DFT results

At the DFT-r2SCAN level, LiNi [No. 166] shows an intraband plasma frequency ω_p (isotropic average) of 4.301 eV, a bare in-plane plasma frequency ω_p,ab of 5.207 eV, a Drude plasma energy ħω_p along the c axis of 1.131 eV, a directionally averaged resistivity–mean free path product of 13.36 10⁻¹⁶ Ω m², a resistivity–mean free path product in the basal plane of 9.412 10⁻¹⁶ Ω m² and a ρλ figure of merit for c-axis transport of 82.50 10⁻¹⁶ Ω m².
According to DFT-r2SCAN, LiGa(SO4)2 [No. 12] has an E_hull of 7 meV/atom, an atomization energy per atom of 4.49 eV atom⁻¹ and a mass density of 3.40 g/cc.
At the r²SCAN with HSE06 band edges level, Mg_{Os} in LiMg4Os2H13 [No. 194] (μ_i fixed by the host's decomposition phases) shows a formation energy ΔE_f with the Fermi level at the center of the bandgap of 2.84 eV.
According to DFT-r2SCAN, LaCu3 [No. 62] has a formation energy per atom of -0.14 eV atom⁻¹.
At the r²SCAN+rVV10 with HSE06 band edges level, fcc Au (110)/rhombohedral KHoS2 (10-14) (remark: this method failed a lab check: a barrier's change between two metals on one substrate; 4f levels left out) shows a φ_Bn of 1.10 eV and a φ_Bp of 2.08 eV.
According to HSE06+BSE, GeTiO3 [P4mm] (on the lattice of GeZrO3) has an E_b (lowest direct exciton) of 0.734 eV, a reflectance at 589 nm of 18.38 % and a RI at 589 nm of 2.501.
According to DFT-PBEsol, FePt2Ga [No. 139] (+2% axial strain along [001] at fixed cross-section) has an orbital magnetic moment of the most magnetic element of 0.028 μB, a ΔE vs. the undeformed cell of 4.649 meV/atom and an axial stress under uniaxial loading (tensile positive) of 5.595 GPa.
According to DFT-r2SCAN, YRhTe [F-43m] has a frequency of the strongest IR mode of 184 cm-1, an integrated intensity of the strongest infrared absorption band of 347 km/mol, a total IR intensity of 462 km/mol and a maximum polar-mode LO frequency ω_LO of 200 cm-1.
At the r²SCAN shifted to the HSE06 gap level, K2Ca4USi4O16 [No. 2] shows a refractive index in the long-wavelength limit of 1.66, a clamped-ion dielectric permittivity ε(∞) of 2.76, a RI at 589 nm of 1.68, a double refraction at long wavelengths of 0.056, a birefringence Δn at 589 nm of 0.056 and an Abbe number of 50.
At the r²SCAN+rVV10 level, antifluorite Na2O (111) covered by cubic AlP (111)B, fit 3 shows an ideal work of separation (W_sep) of 1.57 J m-2, a shortest nearest-neighbour distance across the interface of 1.70 Å and a dipole potential step across the interface of 2.03 eV.
According to r²SCAN+rVV10, PbSnAt4 [P2/m] has an effective electron mass in the b direction of 0.18 m_0, an electron effective mass along c of 0.18 m_0 and an effective mass of electrons along the crystallographic a axis of 0.49 m_0.
According to r²SCAN+U, CsNiInF6 [No. 74] has a maximum on-site magnetic moment of 1.74 μB, a magnetic polarization J of 0.00 T and an energy gain of the FM state over the most stable alternative spin configuration of -13 meV per magnetic atom.